| crystal | space group | method | result |
|---|---|---|---|
| Rb2MoS4 | Pnma, no. 62 | r2SCAN+rVV10 | unit cell volume 826.6 Å³; number of formula units Z 4 |
| Sc2Al3B3N8 | Pm, no. 6 | MACE-MPA-0 (machine-learned potential) | unit cell volume (Z = 1) 152.7 Å³ |
| L12 Ag3In | - | r2SCAN meta-GGA | unit cell volume 73.48 Å³; number of atoms in the cell 4 |
| YCo2Zn | R3m | DFT (PBEsol) | unit cell volume (hexagonal axes, 12 atoms) 196.0 Å³ |
| Bi5SbS2Te7 | Cm, no. 8 | rVV10 | unit cell volume (Z = 2) 1017 Å³ |
| Zr3TlC2 | P6_3/mmc, no. 194 | r2SCAN meta-GGA | unit cell volume (Z = 2) 200.8 Å³ |
| Zr3Cu3Zn14 | Im-3, no. 204 | r2SCAN meta-GGA | unit cell volume 2440 Å³; number of formula units Z 8; volume per atom 15.25 Å³ |
| PbSnS2 | Cm, no. 8 | rev-vdW-DF2 | unit cell volume (Z = 4) 408.2 Å³; volume per atom 25.52 Å³ |
| PbHg3Se2Te2 | Cm | DFT (PBEsol) | unit cell volume (16 atoms) 506.1 Å³ |
| Hf3RuZn2 | P4/mmm | DFT-LDA | unit cell volume (Z = 1) 99.15 Å³ |
| OsInO4 | P2_1/c, no. 14 | MACE-MPA-0 (machine-learned potential) | unit cell volume (Z = 2) 146.0 Å³; volume per atom 12.17 Å³ |
| LuCo2P2 | I4/mmm, no. 139 | r2SCAN meta-GGA | unit cell volume 132.1 Å³; number of formula units Z 2; volume per atom 13.21 Å³ |